* CaInGa2 (P4/mmm): r²SCAN magnitude of e²qQ/h at the In site 99.7 MHz, highest pure quadrupole resonance frequency of indium 16.6 MHz, Vzz(Ga) 4.30 ×10²¹ V/m², EFG asymmetry parameter η at the Ga site 0.37, magnitude of e²qQ/h at the Ga site 17.8 MHz, highest pure quadrupole resonance frequency of gallium 9.09 MHz
* Mg2LiKBr6 (C2/c, no. 15): r2SCAN+rVV10 magnitude of e²qQ/h at the Li site 0.060 MHz, highest pure quadrupole resonance frequency of lithium 0.030 MHz, Vzz(Mg) 0.59 ×10²¹ V/m², EFG asymmetry parameter η at the Mg site 0.97, magnitude of e²qQ/h at the Mg site 2.84 MHz, highest pure quadrupole resonance frequency of magnesium 0.756 MHz
* AlInPt2Ti2 (P-6m2, no. 187): r²SCAN magnitude of e²qQ/h at the In site 283 MHz, highest pure quadrupole resonance frequency of indium 47.2 MHz, Vzz(Al) 2.78 ×10²¹ V/m², EFG asymmetry parameter η at the Al site 0.04, magnitude of e²qQ/h at the Al site 9.86 MHz, highest pure quadrupole resonance frequency of aluminum 2.96 MHz
* KSbB2O6 (Cc, no. 9): r²SCAN magnitude of e²qQ/h at the Sb site 93.7 MHz, highest pure quadrupole resonance frequency of antimony 25.1 MHz
* Zr5Co2Bi (I4/mcm): r²SCAN magnitude of e²qQ/h at the Bi site 136 MHz, highest pure quadrupole resonance frequency of bismuth 22.7 MHz
* Au2Cs6OCl2 (C2/m, no. 12): r2SCAN+rVV10 magnitude of e²qQ/h at the Cl site 0.688 MHz, highest pure quadrupole resonance frequency of chlorine 0.374 MHz
* Y2CBi (P63/mmc, no. 194): r²SCAN magnitude of e²qQ/h at the Bi site 807 MHz, highest pure quadrupole resonance frequency of bismuth 135 MHz